Computed values

Q: What does r2SCAN+rVV10 with HSE06 band edges give for a film of Rh(111) on rock salt-structured LiCl(001)?
A: The electron barrier is 4.17 eV.